DFT results

| Crystal | Symmetry | Functional | Result |
|---|---|---|---|
| Zn2Sn2AsSb3 | C2 | HISS | unit cell volume (16 atoms) 471.7 Å³; volume per atom 29.48 Å³ |
| MgRu4Si3 | P4/mmm, no. 123 | r2SCAN meta-GGA | unit cell volume 101.6 Å³; number of atoms in the cell 8 |
| TiSn3S4Se4 | R3m, no. 160 | DFT-LDA | unit cell volume (hexagonal axes) 829.9 Å³; number of formula units Z 3 |
| Ni2AuSn2Sb2 | R-3m, no. 166 | DFT-LDA | unit cell volume (hexagonal axes) 411.4 Å³; number of formula units Z 3 |
| In4AlP3Sb2 | R3m, no. 160 | DFT (PBEsol) | unit cell volume (hexagonal axes, 30 atoms) 834.8 Å³ |
| Si3BC3P | P3m1 | r2SCAN meta-GGA | unit cell volume (Z = 1) 86.24 Å³ |
| Nb2O5 | P21/m, no. 11 | MACE-MPA-0+D3(BJ) (machine-learned potential) | unit cell volume (Z = 2) 187.5 Å³ |
| La2ZnPtO6 | R-3, no. 148 | r2SCAN meta-GGA | unit cell volume (hexagonal axes, 30 atoms) 376.7 Å³; volume per atom 12.56 Å³ |
| Ba2SrAlO | P4/mmm, no. 123 | HSE06 hybrid DFT | unit cell volume (5 atoms) 155.8 Å³ |
| Ba3PbSn2O9 | P-3m1, no. 164 | DFT (PBEsol) | unit cell volume 218.2 Å³; number of formula units Z 1 |
| Mg2STe | P3m1 | HSE06 hybrid DFT | unit cell volume 111.0 Å³; number of atoms in the cell 4; volume per atom 27.74 Å³ |
| CsAgF2 | P4/mmm, no. 123 | PBE+D3 | unit cell volume (Z = 1) 87.59 Å³ |
| Zn2SeTe | P3m1 | Stillinger-Weber (force field) | unit cell volume (4 atoms) 102.6 Å³; volume per atom 25.64 Å³ |
| TlCuPSe3 | P21/c, no. 14 | r2SCAN meta-GGA | unit cell volume 615.6 Å³; number of atoms in the cell 24 |
| CsKH2O2 | P1, no. 1 | SevenNet-0 (machine-learned potential) | unit cell volume 104.6 Å³; number of formula units Z 1; volume per atom 17.43 Å³ |
| Pb3Si2C3 | P3m1, no. 156 | DFT-LDA | unit cell volume (8 atoms) 133.7 Å³ |